[r2SCAN meta-GGA] cubic AlBiO₃: conventional cell volume (5 atoms) = 53.04 Å³, volume per atom = 10.61 Å³
[PET-OMat-S (machine-learned potential)] Mn₄CuAl₅ (space group P4/mmm): conventional cell volume = 132.6 Å³, number of atoms in the cell = 10
[r2SCAN meta-GGA] Hf₃Ru₂Ni (space group P4/mmm): cell volume = 99.12 Å³, number of formula units Z = 1, volume per atom = 16.52 Å³
[r2SCAN+rVV10] rock-salt BaS (space group Fm-3m): volume of the unit cell = 261.2 Å³, number of atoms in the cell = 8, volume per atom = 32.65 Å³
[PET-OMat-S (machine-learned potential)] In2Ga2PAs3 (space group Pmm2): unit cell volume = 206.8 Å³, number of atoms in the cell = 8
[HSE06 hybrid DFT] CuNb₂Sb₃ (space group P4̄m2): unit-cell volume = 117.3 Å³, number of formula units Z = 1
[DFT (PBEsol)] indium(III) antimonide-I: unit cell volume = 277.6 Å³, number of atoms in the cell = 8
[MACE-MPA-0 (machine-learned potential)] LiGaGe (space group P6₃mc): volume of the conventional unit cell (Z = 2) = 105.7 Å³
[DFT (PBEsol)] Mn₂Co₃Pt₄Ni₃ (space group P2/m): unit cell volume (12 atoms) = 149.5 Å³, volume per atom = 12.46 Å³
[r2SCAN+rVV10] Hf4Pt3Au (space group Pm): unit-cell volume = 150.0 Å³, number of formula units Z = 1
[r2SCAN meta-GGA] Lu₃MgZrN₅ (space group P3m1): unit cell volume (Z = 1) = 130.7 Å³
[HSEsol] Lu4SnN2S (space group P-6m2): unit cell volume = 138.6 Å³, number of formula units Z = 1, volume per atom = 17.32 Å³
[optB86b-vdW] NaLiBe2Bi2 (space group P-3m1): conventional cell volume (6 atoms) = 127.1 Å³
[DFT (PBE)] Sn₃SbAs₂ (space group Immm): unit cell volume = 314.9 Å³, number of atoms in the cell = 12, volume per atom = 26.24 Å³
[r2SCAN meta-GGA] BaCdPF (space group P4/nmm): volume of the unit cell = 180.1 Å³, number of atoms in the cell = 8
[r2SCAN+U] CuV3O8 (space group P-1): cell volume (12 atoms) = 149.5 Å³, volume per atom = 12.46 Å³
[PET-MAD-S 1.6 (machine-learned potential)] Pb2MgSnTe4 (space group R3m): cell volume V (hexagonal axes, Z = 3) = 773.9 Å³, volume per atom = 32.25 Å³
[DFT (PBEsol)] CsAu₃S₂ (space group P3̄m1): cell volume V = 171.8 Å³, number of formula units Z = 1, volume per atom = 28.63 Å³
[PET-OMAD-S (machine-learned potential)] V2NSb (space group P63/mmc): unit-cell volume (8 atoms) = 104.2 Å³, volume per atom = 13.02 Å³
[GFN1-xTB (tight binding)] ordered Si₀.₅Ge₀.₅ (space group P3̄m1): cell volume V (4 atoms) = 92.21 Å³, volume per atom = 23.05 Å³
[r2SCAN+rVV10] KCu₃Te₃ (space group Pm3̄n): unit cell volume (Z = 2) = 374.2 Å³, volume per atom = 26.73 Å³
[MS-B86bl] SrCa₂LaRu (space group P4/mmm): volume of the conventional unit cell (Z = 1) = 187.4 Å³, volume per atom = 37.49 Å³
[r2SCAN meta-GGA] aluminium niobate (space group P4̄2₁m): conventional cell volume (12 atoms) = 123.8 Å³
[r2SCAN meta-GGA] ZnAl2GeN4 (space group Pm): unit cell volume (8 atoms) = 87.28 Å³, volume per atom = 10.91 Å³
[PET-OMAD-S (machine-learned potential)] Ti₂ZnRh₅ (space group I4/mmm): conventional cell volume (Z = 2) = 218.5 Å³
[HISS] PbAl₂S₄ (space group I422): cell volume (14 atoms) = 321.8 Å³
[r2SCAN+U+rVV10] manganese(II) orthogermanate (space group Pbam): unit-cell volume (14 atoms) = 143.2 Å³
[DFT-LDA] CsCl-type CsBr (space group Pm-3m): cell volume V (2 atoms) = 70.66 Å³
[SevenNet-0 (machine-learned potential)] LiMn₂Se₄ (space group Fd3̄m): volume of the unit cell = 1204 Å³, number of atoms in the cell = 56
[DFT (PBEsol)] AuAgPdSn (space group P3m1): unit cell volume (4 atoms) = 81.03 Å³
[r2SCAN meta-GGA] Mg3N2 (space group P63/mmc): volume of the conventional unit cell = 125.1 Å³, number of formula units Z = 2
[HSE06 hybrid DFT] BaGaSiH (space group P3m1): unit-cell volume = 82.80 Å³, number of formula units Z = 1, volume per atom = 20.70 Å³